{"compound": "Li2Ba2BiSb", "space_group": "Imma", "system": "-1% biaxial strain in the (001) plane", "method": "DFT-HSE06", "distance from Bi to its farthest first-shell neighbor [Å]": 2.978, "ε_⊥ (normal to the (001) plane) [%]": 0.877}
{"compound": "Sc3TiFe8", "space_group": "R3m", "method": "DFT-r2SCAN", "remark": "metallic, and in good metals electrons carry most of the heat", "K/μ": 1.71, "longitudinal sound velocity v_L [km s⁻¹]": 6.29, "speed of sound (transverse waves) [km s⁻¹]": 3.60, "average sound velocity [km s⁻¹]": 4.00, "Debye temp. [K]": 492, "theoretical minimum κ_L [W/(m·K)]": 1.3}
{"compound": "ZrNi4B", "space_group": "P6/mmm", "method": "DFT-r2SCAN", "theoretical band gap [eV]": 0.00}
{"compound": "LiNaAl2Se4", "space_group": "I-42m", "method": "DFT-PBEsol", "elastic constant C13 [GPa]": 27.83, "elastic constant C33 [GPa]": 57.26, "elastic constant C44 [GPa]": 5.24, "ν_VRH": 0.385}
{"compound": "spinel MgV2O4", "space_group": "Fd-3m", "system": "uniaxially strained by +1.6% along [001], zero transverse strain", "method": "SevenNet-0 (machine-learned potential)", "remark": "not the ground state", "lowest q = 0 optical phonon frequency ν_opt (minus sign if imaginary) [cm⁻¹]": -67.91}
{"compound": "Zr5ZnSn3", "space_group": "P63/mcm", "system": "aluminum-for-zinc substitution (AlZn), 1 out of 4", "method": "DFT-r2SCAN", "density of states within about 0.4 eV of the Fermi energy [states/eV per atom]": 0.655}
{"compound": "Sr2MgPt7P3", "space_group": "I-4m2", "method": "DFT-r2SCAN", "ΔH_f [eV atom⁻¹]": -0.98}
{"compound": "MgSnSb", "space_group": "P21/m", "method": "r²SCAN+rVV10", "Sn–Sb nearest-neighbor distance [Å]": 2.82, "Mg–Sb nearest-neighbor distance [Å]": 2.97}
{"compound": "CaYAl4", "space_group": "F-43m", "method": "DFT-r2SCAN", "electronic DOS at the Fermi energy [per eV per atom]": 0.51}
{"compound": "MgGeO3", "space_group": "P21/m", "method": "r²SCAN+rVV10", "elastic stiffness constant C11 [GPa]": 225, "elastic stiffness constant C12 [GPa]": 41.4, "elastic stiffness constant C13 [GPa]": 39.4, "elastic stiffness constant C22 [GPa]": 312, "elastic stiffness constant C23 [GPa]": 9.1, "elastic stiffness constant C33 [GPa]": 65.1}
{"compound": "Ba2PdPtAu6", "space_group": "C2/m", "method": "DFT-r2SCAN", "optical dielectric constant (real part, 633 nm)": 3.3, "imaginary permittivity ε″ at 633 nm": 18}
{"compound": "Mn5GaSe8", "space_group": "F-43m", "method": "r²SCAN with spin–orbit coupling", "spin magnetization [T]": 0.45}
{"compound": "Fe6Ga2Al", "space_group": "C2/m", "method": "DFT-r2SCAN", "Fe 3d orbital occupancy per atom": 6.8, "E_F-referenced center of mass of the occupied Fe 3d partial DOS [eV]": -2.68, "Ga 4s orbital occupancy per atom": 1.2, "E_F-referenced center of mass of the occupied Ga 4s partial DOS [eV]": -7.48, "Ga 4p orbital occupancy per atom": 2.7, "E_F-referenced center of mass of the occupied Ga 4p partial DOS [eV]": -3.89}
{"compound": "Ag3HfF7", "space_group": "Cm", "system": "vacancy on the silver sublattice (VAg), on the 4b lattice site at 0.01, 0.21, 0.6", "method": "r²SCAN with HSE06 band edges", "remark": "further charges may be stable", "ZPL of the conduction-band-to-defect transition (initial charge state 0) [eV]": 1.53, "Franck–Condon shift for electron capture at charge 0 [eV]": 1.46, "⟨ħω⟩ (e⁻ capture, initial q = 0) [meV]": 44, "classical energy barrier to non-radiative electron capture by the defect in charge state 0 [eV]": 0.00}
{"compound": "MnZr2TaO8", "space_group": "C2/m", "method": "r²SCAN+U", "rms vibrational amplitude of manganese along a single axis at T = 298 K [Å]": 0.068, "rms vibrational amplitude of zirconium along a single axis at T = 298 K [Å]": 0.070, "rms vibrational amplitude of tantalum along a single axis at T = 298 K [Å]": 0.062, "rms vibrational amplitude of oxygen along a single axis at T = 298 K [Å]": 0.080}
{"compound": "InP/InAs1−xPx (x = 0.4375) heterojunction on InP(001)", "method": "HSE06 with spin–orbit coupling", "barrier height for electrons going from InP to InAs0.5625P0.4375 [eV]": -0.261, "barrier height for holes going from InP to InAs0.5625P0.4375 [eV]": -0.357, "theoretical energy gap of InP [eV]": 1.384, "theoretical energy gap of InAs0.5625P0.4375 [eV]": 0.767}
{"compound": "PtAlCrO6", "space_group": "P42nm", "method": "DFT-r2SCAN", "bulk modulus B [GPa]": 248}
{"compound": "Sr2Cu2CoO2S2", "space_group": "I4/mmm", "system": "(101) surface, CoO termination above S, from the bulk band edges", "method": "DFT-r2SCAN", "conduction band minimum below the vacuum level [eV]": 3.31}
{"compound": "Fm-3m Al(100) on Pnma CaZrO3(010)", "method": "r²SCAN+rVV10", "remark": "this method failed a lab check: work of separation", "work of separation per unit area [J m-2]": 1.38}
{"compound": "MgFeTeO6", "space_group": "P312", "method": "r²SCAN+U", "F_vib(50 K) [meV/atom]": 74, "F_vib(100 K) [meV/atom]": 73, "F_vib(200 K) [meV/atom]": 66, "F_vib(298 K) [meV/atom]": 53, "F_vib(600 K) [meV/atom]": -23, "F_vib(1000 K) [meV/atom]": -178}
{"compound": "NaAgMn2Br6", "space_group": "R3", "method": "DFT-HSE06", "theoretical band gap [eV]": 3.98}
{"compound": "Ti5RuZn4", "space_group": "P4/mmm", "method": "DFT-r2SCAN", "principal component of the electric field gradient at the ruthenium site [×10²¹ V/m²]": -1.32, "quadrupole asymmetry parameter for ruthenium": 0.00, "magnitude of the Ru quadrupole coupling constant [MHz]": 14.7, "highest-frequency Ru NQR line [MHz]": 4.41}
{"compound": "Fe4CoSi", "space_group": "P4/mmm", "method": "r²SCAN+DMFT at 600 K with a fixed double counting", "sensitivity of the electrical resistivity to a factor-of-ten decrease in the assumed scattering rate [%]": 8, "thermoelectric power factor S²σ of the paramagnetic phase at 600 K from DMFT [μW/(cm K²)]": 0.3, "paramagnetic DMFT electronic thermal conductivity at 600 K [W/(m·K)]": 11.8}
{"compound": "Co2Ni", "space_group": "C2/m", "method": "DFT-r2SCAN", "average Bader charge of Co [e]": 0.09, "average Bader charge of Ni [e]": -0.18}